DFT results

| formula | theory | remark | result |
|---|---|---|---|
| BiPt deposited on a-Al<sub>2</sub>O<sub>3</sub> | DFT-r2SCAN | a learned potential made the glass | work function of the parted electrode 3.87 eV; unrelaxed work of separation 0.153 J/m² |
| Ir<sub>3</sub>Ru deposited on a-HfO<sub>2</sub> | DFT-r2SCAN | a learned potential made the glass | work function of the parted electrode 4.852 eV; unrelaxed work of separation 2.032 J/m² |
| crystalline TaC deposited on a-HfO<sub>2</sub>, with 7 O/nm² at the interface | DFT-r2SCAN | a learned potential made the glass | work function of the parted electrode 5.502 eV |
| Ti<sub>3</sub>Fe deposited on a-ZrO<sub>2</sub> | DFT-r2SCAN | a learned potential made the glass | work function of the parted electrode 3.56 eV; unrelaxed work of separation 4.35 J/m² |
| largely disordered CaRh deposited on a-HfO<sub>2</sub>, with 7 O/nm² at the interface | DFT-r2SCAN | a learned potential made the glass | work function of the parted electrode 3.075 eV |
| Rh deposited on a-HfO<sub>2</sub> | DFT-r2SCAN | a learned potential made the glass | work function of the parted electrode 4.765 eV; unrelaxed work of separation 1.799 J/m² |
| Mo3V on amorphous Al2O3 | DFT-r2SCAN | a learned potential made the glass | work function of the parted electrode 3.984 eV; unrelaxed work of separation 2.421 J/m² |
| TaN deposited on a-ZrO<sub>2</sub> | DFT-r2SCAN | a learned potential made the glass | work function of the parted electrode 3.91 eV; unrelaxed work of separation 3.18 J/m² |